Task: estimate the PBEsol result for rhombohedral LaInSeTe (R3m).
Answer: unit cell volume (hexagonal axes) 392.5 Å³ and number of atoms in the cell 12

Task: estimate the r2SCAN result for Ba8In3 (Pm-3m).
Answer: unit cell volume 603.9 Å³ and number of atoms in the cell 11

Q: What does r2SCAN give for orthorhombic Co4Ni (Immm)?
A: The unit cell volume is 107.2 Å³ and the number of formula units Z is 2.

Q: What does HSE06 give for monoclinic ZnInGaHfN4 (Pm)?
A: The unit cell volume (8 atoms) is 108.0 Å³.

Task: estimate the vdW-DF3-opt1 result for In3AlP2As2 (C2).
Answer: unit cell volume 406.2 Å³ and number of atoms in the cell 16

Task: estimate the r2SCAN result for trigonal CsLiAl2Sb2 (P3m1).
Answer: unit cell volume 180.7 Å³ and number of formula units Z 1

Task: estimate the optPBE-vdW result for rhombohedral Y2Se3 (R-3m).
Answer: unit cell volume (hexagonal axes, Z = 3) 440.0 Å³

Task: estimate the PBEsol result for orthorhombic La2CuGa (Pmm2).
Answer: unit cell volume (4 atoms) 92.88 Å³ and volume per atom 23.22 Å³